Computed values

CdSn2Bi2 in I4/mmm was studied in r2SCAN+rVV10, where its theoretical energy band gap equals 0.00 eV.
NbWB2 in Pmc21 was studied in r2SCAN meta-GGA, where its mean Bader atomic volume of niobium equals 11.8 Å3, its mean Bader atomic volume of tungsten equals 14.1 Å3 and its mean Bader atomic volume of boron equals 8.8 Å3.